First-principles data

[r2SCAN meta-GGA] Zr2GaSi (P2_1/m, No. 11): ΔHf = -0.88 eV/atom
[r2SCAN+rVV10 shifted to the HSE06 gap] BaAgCdCl6 (C2, No. 5): refractive index at 589 nm for light polarized at 30° to a = 1.70, real part of the refractive index for E ∥ b at 589 nm = 2.00, n at 589 nm along the indicatrix axis 35° from the crystallographic c axis = 2.07